Calculated properties

Calculations on Ba<sub>4</sub>SnI<sub>4</sub> [C2/m, monoclinic] with r2SCAN+rVV10 yield a DOS effective mass m<sub>d</sub>* of the conduction band of 0.54 m0, an effective conduction band density of states (300 K) of 1e+19 per cm³, a ΔE to next CB of 0.67 eV, an effective hole mass of 1.2 m0, a hole density-of-states effective mass of 2.4 m0 and an effective density of states for holes at T = 300 K of 9.2e+19 per cm³.
With B3LYP, we obtain for ordered CuCd<sub>0.125</sub>Zn<sub>1.875</sub>AlS<sub>4</sub> [I-4, tetragonal] a calculated band-gap energy (incl. SOC) of 3.06 eV, a mass density of 3.64 g/cm³ and an energy above the convex hull of competing phases of 3 meV atom⁻¹.